{"compound": "Heusler VMn2Al", "method": "DFT-PBE", "remark": "doubtful", "cell volume V [Å³]": 196.3, "number of atoms in the cell": 16}
{"compound": "YCoGa5", "space_group": "P4/mmm, #123", "method": "DFT-PBEsol", "cell volume V [Å³]": 116.3, "number of formula units Z": 1, "volume per atom [Å³]": 16.61}
{"compound": "LiFe2SbO6", "space_group": "Fdd2", "method": "r2SCAN+U", "cell volume V [Å³]": 865.6, "number of formula units Z": 8}
{"compound": "LuBa2Cu3O6", "space_group": "P4/mmm, #123", "method": "DFT-PBEsol", "cell volume V [Å³]": 170.9, "number of atoms in the cell": 12, "volume per atom [Å³]": 14.24}
{"compound": "CoPdNi4", "space_group": "P2/m, #10", "method": "DFT (r2SCAN)", "cell volume V [Å³]": 68.59, "number of formula units Z": 1}
{"compound": "TiRe12Mn4Ru12", "space_group": "I-43m, #217", "method": "DFT-PBE", "cell volume V (Z = 2) [Å³]": 858.4}
{"compound": "Na3AgU2Te6", "space_group": "C2/m, #12", "method": "r2SCAN+rVV10", "cell volume V [Å³]": 741.8, "number of formula units Z": 2, "volume per atom [Å³]": 30.91}
{"compound": "MgBe2Br6", "space_group": "Pmm2, #25", "method": "rev-vdW-DF2", "cell volume V [Å³]": 236.8, "number of formula units Z": 1}
{"compound": "CsPb14GdS16", "space_group": "P4/mmm", "method": "r2SCAN+rVV10", "cell volume V [Å³]": 855.7, "number of formula units Z": 1}
{"compound": "half-Heusler LuAuSn", "method": "SCAN", "cell volume V [Å³]": 279.8, "number of formula units Z": 4}
{"compound": "LaAg2Al3", "space_group": "P6/mmm, #191", "method": "DFT (r2SCAN)", "cell volume V (Z = 1) [Å³]": 119.1, "volume per atom [Å³]": 19.85}
{"compound": "BaSiSe3", "space_group": "C2/m, #12", "method": "DFT (r2SCAN)", "cell volume V (Z = 4) [Å³]": 583.7}
{"compound": "Ba5Sc2Nb3Te5", "space_group": "I4/mmm, #139", "method": "DFT-PBEsol", "cell volume V (60 atoms) [Å³]": 2015}
{"compound": "Si3GeO8", "space_group": "Immm, #71", "method": "DFT-PBEsol", "cell volume V [Å³]": 197.9, "number of formula units Z": 2}
{"compound": "Ca2RhF8", "space_group": "C2/m", "method": "DFT (r2SCAN)", "cell volume V (22 atoms) [Å³]": 295.2}
{"compound": "Cs2NbSeCl5", "space_group": "I4mm, #107", "method": "DFT (r2SCAN)", "cell volume V (18 atoms) [Å³]": 578.2}
{"compound": "ordered Ba0.75Sr0.25I2", "space_group": "Pm, #6", "method": "DFT (r2SCAN)", "cell volume V [Å³]": 510.5, "number of atoms in the cell": 12}
{"compound": "Ag2Bi", "space_group": "P6/mmm, #191", "method": "MACE-MPA-0 (machine-learned potential)", "cell volume V [Å³]": 69.50, "number of atoms in the cell": 3}
{"compound": "GeInBiSe", "space_group": "P3m1", "method": "HSE06+D3", "cell volume V (4 atoms) [Å³]": 122.8}
{"compound": "Li3AlMo2O6(AsO4)2", "space_group": "P-1", "method": "DFT (r2SCAN)", "cell volume V [Å³]": 245.1, "number of atoms in the cell": 22}
{"compound": "Mg2Sc2Nb", "space_group": "I4/mmm", "method": "PET-MAD-S 1.6 (machine-learned potential)", "cell volume V (Z = 2) [Å³]": 222.1}
{"compound": "Y3PdIn2Al3", "space_group": "P-62m, #189", "method": "DFT (LDA)", "cell volume V [Å³]": 186.3, "number of formula units Z": 1, "volume per atom [Å³]": 20.70}
{"compound": "LiMg3Pt2", "space_group": "Pn-3m, #224", "method": "r2SCAN+rVV10", "cell volume V [Å³]": 231.8, "number of formula units Z": 2, "volume per atom [Å³]": 19.32}
{"compound": "rock-salt GeS", "space_group": "Fm-3m, #225", "method": "DFT-PBE", "cell volume V [Å³]": 160.2, "number of formula units Z": 4, "volume per atom [Å³]": 20.03}